Calculated properties

Task: estimate the r²SCAN+U result for Cs2UI4Cl2 in C2/m.
Answer: volume of the unit cell 788.0 Å³, number of formula units Z 2 and volume per atom 43.78 Å³

Task: estimate the r2SCAN meta-GGA result for TiFe4Al8 in I4/mmm.
Answer: conventional cell volume (Z = 2) 360.1 Å³

Task: estimate the PET-OMAD-S (machine-learned potential) result for LiAgGa2Te4 in I-4.
Answer: cell volume (Z = 2) 472.9 Å³

Task: estimate the LAK result for Ta2Pd3Ag in P4mm.
Answer: volume of the conventional unit cell (6 atoms) 102.0 Å³

Task: estimate the DFT (PBEsol) result for Li4Cd2SiGeO8 in Pm.
Answer: unit cell volume (16 atoms) 180.7 Å³

Task: estimate the DFT (PBEsol) result for ZnPb3Si2 in Pn-3m.
Answer: unit-cell volume (Z = 2) 313.1 Å³

Q: What does r2SCAN meta-GGA give for Sr2CuAtO6 in C2/m?
A: The unit cell volume (Z = 2) is 267.6 Å³.

Task: estimate the r2SCAN meta-GGA result for ZrSnTe in P4/nmm.
Answer: cell volume 147.4 Å³ and number of formula units Z 2

Task: estimate the DFT-LDA result for hawleyite (cadmium monosulfide).
Answer: volume of the conventional unit cell 190.1 Å³, number of atoms in the cell 8 and volume per atom 23.76 Å³

Task: estimate the r2SCAN meta-GGA result for ScSb2 in I4/mcm.
Answer: volume of the unit cell (12 atoms) 300.1 Å³

Q: What does BLYP give for Na2CdGe2Se6 in Cc (remark: it relaxed far from the starting structure)?
A: The unit cell volume (44 atoms) is 1429 Å³.

Task: estimate the r²SCAN+D3(BJ) result for AlGa5Te6 in Cm.
Answer: unit cell volume 735.1 Å³ and number of atoms in the cell 24